First-principles data

* Co$_6$Rh$_4$Pd$_9$Sn (P4/mmm): r2SCAN meta-GGA volume 13.9 Å³ per atom
* AuIrS$_2$ (P2/c): r2SCAN meta-GGA calculated least direct gap with spin-orbit coupling 0.67 eV
* ZrN (Fm-3m), H migration by the interstitial mechanism, rock-salt: r2SCAN meta-GGA migration barrier (in all three dimensions) 1.34 eV
* Sr$_2$FeRh$_2$ (C2/c): r2SCAN meta-GGA resistivity times mean free path along worst axis 80.9 ×10⁻¹⁶ Ω m²
* B2 HfRh, (100) slab, a half layer of Rh termination above Hf: r2SCAN meta-GGA tensile surface stress averaged over directions 1.7 N/m
* Ga3AlP2Sb2 (Amm2), on the lattice of Ga3AlP2As2: HSE06 hybrid DFT calculated band gap 0.98 eV
* SrCo2(AsO4)2 (P-1): r2SCAN+U net magnetic moment 0.00 μB per atom
* HfB$_{12}$ (Fm-3m): PBEsol with spin–orbit coupling phonon energy below which half of the resistivity at 77 K lies 7.5 meV
* Ca$_3$Al$_2$Sn$_4$ (C2/m): r2SCAN meta-GGA volume 27.1 Å³ per atom
* Zn$_4$TlP$_3$ (R-3m): r2SCAN meta-GGA mean Bader basin volume (Zn) 14.3 Å³, mean Bader basin volume (Tl) 29.2 Å³, mean Bader basin volume (P) 24.6 Å³
* MgZnS2 (Pna21): r2SCAN meta-GGA formation energy -1.31 eV per atom
* C12H14O4Zn (Cc): r2SCAN+rVV10 field gradient Vzz (Zn) -3.79 ×10²¹ V/m², field gradient's asymmetry (Zn) 0.45, quadrupole coupling size (Zn) 11.2 MHz, highest NQR line (Zn) 3.23 MHz
* Sc$_2$ZnGa (P4/mmm): DFT (PBEsol) lowest optical phonon at the zone centre (negative if imaginary) 58.72 cm⁻¹, resistivity from phonons at 300 K (in the basal plane) 21.80 μΩ cm, resistivity from phonons at 300 K (along c) 22.99 μΩ cm, electron-phonon coupling constant λ 0.206, electrons' mean free path at 300 K 6.811 nm
* KLuCuS3 (Cmcm): r2SCAN meta-GGA net magnetic moment 0.00 μB per atom
* Ti$_3$O$_5$ (Cc): r2SCAN+U density 4.25 g/cm³, energy above competing phases -8 meV/atom [measured: Ti3O5 (C2/m): density = 4.24 g/cm³ (298 K)]
* Y$_2$CoCu (Amm2): r2SCAN meta-GGA interband ε2 (3 eV) 9.2, interband ε2 (5 eV) 6.0
* La$_3$Ni$_7$Zn$_2$ (R-3m): r2SCAN meta-GGA electrons per atom (filled shells, Zn 3d) 9.9, band centre from the Fermi level (filled shells, Zn 3d) -7.51 eV
* a-SiCaO$_x$N$_y$ (Si:Ca = 53:47, O:N = 63:37): r2SCAN+rVV10 (remark: a learned potential made the glass) density 2.95 g/cm³
* TiSeTe (P-3m1): rVV10 lowest optical phonon at the zone centre (negative if imaginary) 23.14 cm⁻¹
* Ca$_2$Ru (Fm-3m): PET-OMAD-S (machine-learned potential) formation energy 0.48 eV per atom
* NiGaAtO$_6$ (P-31c): HSE06 hybrid DFT calculated least direct gap 2.12 eV, calculated band gap with spin-orbit coupling 1.84 eV
* BaCaAl$_4$O$_8$ (P-31m), CB electrons: HSE06 with spin–orbit coupling highest power factor over relaxation time (300 K) 2.6 ×10¹⁰ W/(m K² s), highest power factor over relaxation time (600 K) 7.2 ×10¹⁰ W/(m K² s), highest power factor over relaxation time (900 K) 13 ×10¹⁰ W/(m K² s)
* Zr$_3$Fe$_8$Cu (R3m): r2SCAN meta-GGA plasma frequency 2.61 eV, rms Fermi velocity 2.31 ×10⁵ m/s, resistivity times mean free path 19.3 ×10⁻¹⁶ Ω m², lowest plasma frequency 2.38 eV, highest plasma frequency 2.71 eV, resistivity times mean free path along best axis 18.0 ×10⁻¹⁶ Ω m²
* InSb2S4Cl (C2/m): r2SCAN and r2SCAN+rVV10 static dielectric constant 40.3